First-principles data

formula & space group & case & theory & density of states within about 0.4 eV of the Fermi level [states/eV per atom] \\
\hline
TaWS$_3$Se & - & isolated sheet & r²SCAN & 0.365 \\
RhPtPdSn & Pmmm & - & HSE12 & 0.570 \\